orthorhombic CuBiBa2S5 (Cmc21) was studied in r²SCAN+rVV10, where its E_hull equals 102 meV atom⁻¹, its cohesive energy E_c equals 4.17 eV per atom, its density of states at the Fermi level equals 0.40 per eV per atom, its unenhanced Sommerfeld coefficient γ equals 8.46 mJ/(mol K²), its ρ equals 5.02 g/cm^3 and its DFT+SOC formation energy equals -1.183 eV per atom.